## Ni4PdTi (F-43m), +1.2% strain applied along the [001] axis
PET-OMat-S (machine-learned potential) results
V/N: 12 Å³/atom

## V3P (Pm-3n)
SevenNet-0 (machine-learned potential) results
remark: without LO-TO splitting
highest Γ-point phonon frequency: 247 cm^-1

## BiCaMg14 (Amm2)
r2SCAN results
Bi quadrupolar coupling magnitude: 463 MHz
highest nuclear quadrupole resonance frequency of bismuth: 74.0 MHz

## AlCr4Ta (F-43m)
r2SCAN results
real part of the dielectric function at 633 nm: -7.5
imaginary part of the dielectric constant at a wavelength of 633 nm: 36